Simulation summary

At the r2SCAN level, MnGdO3 in Pnma shows a crystal cohesive energy of 6.12 eV/atom.